yttrium aluminum hafnium oxide YAlHfO5 (C2/c) by DFT-PBE => volume per atom 13 Å³ per atom
zirconium bromide ZrBr2 (C2/m) by r²SCAN+rVV10 => volume per atom 26 Å³ per atom
yttrium platinum silicide YPtSi (Pnma) by r²SCAN+rVV10 => volume per atom 18 Å³ per atom
tantalum silicide Ta2Si (I4/mcm) by DFT-PBE => volume per atom 16 Å³ per atom